Computed values

Crystal, Space group, Theory, Result
RbGaBiH, P3m1, PBEsol, unit-cell volume 108.3 Å³; number of formula units Z 1
NbSi6TaW, P2, r²SCAN+SOC, unit-cell volume 126.7 Å³; number of atoms in the cell 9; volume per atom 14.08 Å³
Ag2B2SeTe3, C2, HSE06, unit-cell volume 364.6 Å³; number of formula units Z 2
C2GdMo, Pnma, r²SCAN, unit-cell volume (Z = 4) 212.3 Å³